HfTaGe2As2 (space group P4mm) by DFT (PBEsol) -> cell volume V (Z = 1) 103.6 Å³
YIrSi3 (space group I4mm) by PET-MAD-S 1.6 (machine-learned potential) -> conventional cell volume (Z = 2) 170.0 Å³
Co2WGa (space group P4/mmm) by r2SCAN meta-GGA -> cell volume 50.12 Å³, number of atoms in the cell 4
Ba2Zn4AlSn3 (space group P-4m2) by r2SCAN meta-GGA -> unit-cell volume (10 atoms) 246.2 Å³
WMoTe4 (space group P-3m1) by rev-vdW-DF2 -> unit-cell volume (12 atoms) 307.8 Å³, volume per atom 25.65 Å³
GaAlP2 (space group P3m1) by PET-OMat-S (machine-learned potential) -> unit-cell volume (4 atoms) 83.56 Å³
adelite (CaMg(AsO4)(OH)) by r2SCAN meta-GGA -> volume of the unit cell (Z = 4) 394.6 Å³, volume per atom 10.96 Å³
Nb3TaSi8 (space group C222) by r2SCAN meta-GGA -> unit cell volume 350.5 Å³, number of formula units Z 2
InAl3AsPSb2 (space group Cm) by SCAN0 -> volume of the conventional unit cell 416.3 Å³, number of formula units Z 2
ReSbOF10 (space group Cmmm) by r²SCAN+rVV10 -> unit cell volume 775.3 Å³, number of formula units Z 4
LiBaAlBi2 (space group I-4m2) by DFT (PBEsol) -> volume of the unit cell (Z = 2) 288.6 Å³
La2GaAlO6 (space group R-3) by r2SCAN meta-GGA -> volume of the conventional unit cell (hexagonal axes) 340.5 Å³, number of formula units Z 3
Na2WOCl5 (space group I4mm) by HSE06 hybrid DFT -> unit cell volume (Z = 2) 501.0 Å³
Li2Cu3Ga (space group R-3m) by DFT (PBEsol) -> unit cell volume (hexagonal axes) 246.2 Å³, number of atoms in the cell 18
CsFe4Te4 (space group C2/m) by r2SCAN meta-GGA -> unit-cell volume 502.9 Å³, number of formula units Z 2
In2Bi (space group P63/mmc) by r2SCAN meta-GGA -> unit-cell volume 173.9 Å³, number of atoms in the cell 6
WC-type NbN (space group P-6m2) by r2SCAN meta-GGA -> unit cell volume (Z = 1) 21.72 Å³
Mn3Sn (space group Fm-3m) by r2SCAN meta-GGA -> unit cell volume 261.4 Å³, number of atoms in the cell 16, volume per atom 16.34 Å³
WC-type TaN by AM05 -> cell volume (Z = 1) 21.23 Å³
LiTlCl2 (space group P6_3mc) by r²SCAN+rVV10 -> volume of the unit cell (8 atoms) 207.0 Å³
Au2HgSiSSe3 (space group Cm) by BEEF-vdW -> cell volume (16 atoms) 440.1 Å³
Sr2CaNi3Si6 (space group C2/m) by r2SCAN meta-GGA -> conventional cell volume (Z = 2) 442.8 Å³, volume per atom 18.45 Å³
SrGa2S4 (space group I422) by optB88-vdW -> conventional cell volume 334.1 Å³, number of formula units Z 2
CsRb3I2Br2 (space group I4/mmm) by PBEsol+D3(BJ) -> unit-cell volume (16 atoms) 702.9 Å³